DFT results

r2SCAN run on HfTiRuRh (F4̄3m) (remark: metallic, and in good metals electrons carry most of the heat) finished: Pugh's ductility index (B/G) = 4.02, longitudinal wave speed cL = 4.92 km/s, shear sound velocity = 2.13 km/s, average sound velocity = 2.40 km/s, Debye temperature (ΘD) = 285 K, κL,min = 0.81 W m⁻¹ K⁻¹